DFT results

Task: estimate the PBEsol result for AuNi₃Fe₂ (P4/mmm).
Answer: lowest zone-centre optic mode frequency (negative when imaginary) 73.99 cm-1

Q: What does PBEsol give for TaNbMo2 (F-43m)?
A: The lowest zone-centre optic mode frequency (negative when imaginary) is 187.9 cm-1, the electron-phonon coupling constant λ is 0.304 and the 300 K electron mean free path is 13.29 nm.

Task: estimate the PBEsol result for Ca₅SrTe₆ (C2/m).
Answer: lowest zone-centre optic mode frequency (negative when imaginary) 66.79 cm-1, average ε∞ 6.755 and zero-frequency electronic refractive index (directional average) 2.599

Task: estimate the PET-OMat-S (machine-learned potential) result for NiAgPd3Al (P-6m2).
Answer: lowest zone-centre optic mode frequency (negative when imaginary) -72.33 cm-1

Task: estimate the PET-OMAD-S (machine-learned potential) result for ordered CaMg₁.₅Zn₀.₅ (R3̄m).
Answer: lowest zone-centre optic mode frequency (negative when imaginary) 68.99 cm-1

Task: estimate the PBEsol result for AgSbSe (Pnma).
Answer: lowest zone-centre optic mode frequency (negative when imaginary) 16.52 cm-1

Q: What does PET-OMAD-S (machine-learned potential) give for Zn₃MgSe₃Te (P3m1) ((112̄0) in-plane biaxial strain of +0.5%)?
A: The lowest zone-centre optic mode frequency (negative when imaginary) is 36.74 cm-1.

Task: estimate the HSE06 result for Li2Ag2TiS4 (C222).
Answer: lowest zone-centre optic mode frequency (negative when imaginary) -155.7 cm-1

Task: estimate the PET-OMat-S (machine-learned potential) result for Ru₅Ta (Cmmm) (using the TaNi₅ cell parameters).
Answer: lowest zone-centre optic mode frequency (negative when imaginary) 173.1 cm-1

Q: What does HSE06 give for CoSi₂ (I4/mcm) (6 GPa)?
A: The lowest zone-centre optic mode frequency (negative when imaginary) is 205.6 cm-1.

Task: estimate the Stillinger-Weber (force field) result for HgCdSeTe (Pm) (-0.8% strain applied along the [001] axis).
Answer: lowest zone-centre optic mode frequency (negative when imaginary) 46.74 cm-1

Q: What does HSE06 give for NbRuCu2 (P4/mmm)?
A: The lowest zone-centre optic mode frequency (negative when imaginary) is 148.9 cm-1.